Nb2GaC (space group R3m) was studied in r2SCAN, where its phonon energy below which half of the resistivity at 77 K lies equals 17 meV.
Pd2MgSc (space group P4/mmm) was studied in r2SCAN, where its phonon energy below which half of the resistivity at 77 K lies equals 9.6 meV.
CdPt2Ca2 (space group Immm) was studied in PBEsol+SOC, where its phonon energy below which half of the resistivity at 77 K lies equals 9.3 meV.